Computed values

Within PBEsol, Hf₂CuSi₄ (No. 63) is found to have a cell volume (28 atoms) of 426.4 Å³.

CaNi₂As₂ (No. 139) was studied in LDA, where its conventional cell volume equals 155.1 Å³ and its number of atoms in the cell equals 10.

Within HSE06, Hf₂HgI₂Br₂ (No. 12) (remark: doubtful: it relaxed to a cell whose proportions differ from the given one's by over 8%) is found to have a unit cell volume (Z = 2) of 501.9 Å³ and a volume per atom of 35.85 Å³.

Within rev-vdW-DF2, BAl₃N₃Sb (No. 156) is found to have a unit cell volume of 105.4 Å³ and a number of atoms in the cell of 8.

Within r2SCAN, CuAg₉ (No. 65) is found to have a conventional cell volume of 335.0 Å³ and a number of formula units Z of 2.

CaPdO₃ (No. 194) was studied in r2SCAN, where its unit cell volume equals 126.5 Å³ and its number of atoms in the cell equals 10.

Within r²SCAN+U, Fe3InO6 (Cm) is found to have a volume of the unit cell of 238.2 Å³, a number of formula units Z of 2 and a volume per atom of 11.91 Å³.

Within PET-OMat-S (machine-learned potential), In₆Ga₂Te₇S (No. 38) is found to have a cell volume V of 1017 Å³ and a number of atoms in the cell of 32.